First-principles data

We ran GGA-PBEsol on MnRu$_{3}$ intermetallic (Pmmn, no. 59) and found that its unit cell volume (8 atoms) is 101.1 Å³.

When CdMnAsCl (R3m, no. 160) is calculated with GGA-PBE (remark: not the ground state), the unit cell volume (hexagonal axes) is 331.9 Å³ and the number of formula units Z is 3.

When LiY$_{3}$S$_{4}$ (lithium yttrium sulfide) (Pm$\bar{3}$m, no. 221) is calculated with r2SCAN meta-GGA, the unit cell volume (Z = 1) is 165.4 Å³ and the volume per atom is 20.67 Å³.

We ran r2SCAN meta-GGA on BaPt3B2 (P6/mmm) and found that its unit cell volume is 90.78 Å³ and its number of formula units Z is 1.

When LaZrNi2 (Amm2) is calculated with MACE-MPA-0 (machine-learned potential), the unit cell volume is 157.4 Å³ and the number of formula units Z is 2.

We ran DFT-LDA on CaMgSi3 (Pmn21) and found that its unit cell volume is 218.5 Å³, its number of formula units Z is 2 and its volume per atom is 21.85 Å³.

When ZrPt (Pm-3m) is calculated with PET-OMat-S (machine-learned potential), the unit cell volume is 37.76 Å³ and the number of formula units Z is 1.

When KHCl$_{2}$ (P2$_{1}$/m, no. 11) is calculated with vdW-DF-cx, the unit cell volume (8 atoms) is 209.3 Å³.